At the PBE level, La2ZnSb4 (P-4m2, no. 115) shows a formation energy per atom of -0.80 eV per atom.
At the r²SCAN+rVV10 level, Mn3Se2S (Cmcm, no. 63) shows a formation energy per atom of -0.98 eV per atom.
At the r²SCAN+rVV10 level, CsCuSe (R-3c, no. 167) shows a formation energy per atom of -0.73 eV per atom.
At the r²SCAN+rVV10 level, CsScGeCl6 (F-43m, no. 216) shows a formation energy per atom of -1.92 eV per atom.